Calculated properties

crystal, space group, case, functional, remark, result
ZnO, -, complex formed by O-site N and a Zn-site vacancy, DFT-HSE06, N_O–v_Zn can rearrange into a lower defect, metastable E(2+/+) - E_VBM 1.07 eV; metastable E_CBM - E(2+/+) 1.46 eV; metastable E(+/0) - E_VBM 1.95 eV; metastable donor ionization energy (+/0) 0.58 eV; metastable acceptor ionization energy (0/−) 2.10 eV; metastable E_CBM - E(0/−) 0.43 eV
β-Si3N4, P63/m, vacancy of N next to a vacancy of Si, PBE0, -, metastable E(−/2−) - E_VBM 2.79 eV; metastable E(2−/3−) - E_VBM 2.78 eV
β-Ga2O3, #12, complex formed by O-site C and Ga-site Ca, DFT-r2SCAN, the host may rearrange around C_O–Ca_Ga(+1), metastable E(2+/+) - E_VBM 1.51 eV
InGaZnO4, #10, "Ga-site vacancy, ordered alloy", DFT-HSE06, the host may rearrange around v_Ga(0); v_Ga can rearrange into a lower defect, metastable acceptor ionization energy (0/−) 1.85 eV; metastable E_CBM - E(0/−) 1.13 eV
tetragonal SnO, -, complex formed by Sn-site Y and Sn-site Y, DFT-HSE06, -, metastable E(2+/+) - E_VBM 0.46 eV; metastable E(+/0) - E_VBM 0.32 eV
rutile SnO2, P42/mnm, N on O's site next to N on O's site, DFT-r2SCAN, -, metastable E(2+/+) - E_VBM 1.26 eV; metastable E(+/0) - E_VBM 0.68 eV
alpha-Al2O3, #167, complex formed by Al-site Ge and Al-site Zn, DFT-HSE06, -, metastable acceptor ionization energy (0/−) 6.54 eV; metastable E_CBM - E(0/−) 1.57 eV; metastable E(−/2−) - E_VBM 5.72 eV; metastable E_CBM - E(−/2−) 2.39 eV; metastable E(2−/3−) - E_VBM 8.08 eV; metastable E_CBM - E(2−/3−) 0.03 eV
hexagonal La2O3, P-3m1, Zr on La's site next to interstitial H, DFT-HSE06, -, metastable E(2+/+) - E_VBM 4.54 eV; metastable E_CBM - E(2+/+) 0.77 eV; metastable E(+/0) - E_VBM 2.18 eV; metastable donor ionization energy (+/0) 3.13 eV; metastable acceptor ionization energy (0/−) 4.94 eV; metastable E_CBM - E(0/−) 0.37 eV